At the r²SCAN+U+rVV10 level, monoclinic FeHCl4 (P2_1/m, monoclinic) shows a theoretical electronic band gap of 2.4 eV.
According to r²SCAN + SOC, monoclinic YAc(BO3)2 (C2/c, monoclinic) has a valence-band spin-splitting energy of 0.00 meV, a linear-in-k valence-band spin-splitting parameter of 0.00 eV Å, a conduction-band spin splitting of 0.00 meV and a spin-splitting coefficient α for conduction electrons of 0.00 eV Å.
At the r²SCAN shifted to the HSE06 gap level, monoclinic RaAm(PO4)2 (C2/c, monoclinic) shows a refractive index at 589 nm in a direction 6° from the a axis of 2.03, a refractive index n_b at 589 nm of 2.28 and a refractive index approximately perpendicular to (001) at a wavelength of 589 nm of 2.59.
At the r2SCAN meta-GGA level, orthorhombic LaPd5Si2 (Immm, orthorhombic) shows a ⟨q_Bader⟩(La) of 1.63 e, a ⟨q_Bader⟩(Pd) of -0.56 e and a ⟨q_Bader⟩(Si) of 0.59 e.
At the LAK level, livingstonite (HgSb4S8) shows a length of lattice vector a of 22.369 angstrom, a lattice constant b of 4.440 angstrom, a c lattice constant of 30.788 angstrom and a β angle of 103.91 deg.
According to r²SCAN+rVV10, monoclinic hafnium trisulfide (001) deposited on cubic strontium oxide (100) has a work of separation (WoS) of 0.40 J/m^2, a d_min (film–substrate) of 3.34 angstrom and an interface dipole Δ of 0.75 eV.
At the MACE-MPA-0+D3(BJ) (machine-learned potential) level, rhombohedral RbCl3 (R-3m, rhombohedral) (remark: without LO-TO splitting) shows a highest phonon wavenumber at q = 0 (without LO–TO splitting) of 270 cm^-1.
According to DFT (PBEsol), Heusler Co2MnSn has a ρ of 9.43 g/cc, a decomposition energy (negative if stable) of 26 meV per atom and a density of states at the Fermi level of 0.32 per eV per atom.
According to r²SCAN+rVV10, monoclinic C9H5CrNO4 (P2_1/c, monoclinic) has a formation energy from the elements of -0.3 eV atom⁻¹.
According to SevenNet-l3i5 (machine-learned potential), anti-CdI2-type Ti2O (P-3m1) (+2% uniaxial strain along [1-100], other dimensions held) has a softest optical mode frequency at q = 0 (negative if unstable) of 180.3 cm^-1.
At the HSE06 + SOC level, electrons as charge carriers in monoclinic AlVO4 (C2/m, monoclinic) shows a thermoelectric power (TEP) at 900 K with doping of 1e+18 per cubic centimetre of -882 uV/K, a thermoelectric power (TEP) at 900 K with doping of 1e+19 per cubic centimetre of -684 uV/K, a thermoelectric power (TEP) at 900 K with doping of 1e+20 per cubic centimetre of -485 uV/K and a thermoelectric power (TEP) at 900 K with doping of 1e+21 per cubic centimetre of -285 uV/K.
According to DFT (PBEsol), CeAgSi2 (Cmcm) has a magnetic moment per atom of 0.1 Bohr magnetons per atom.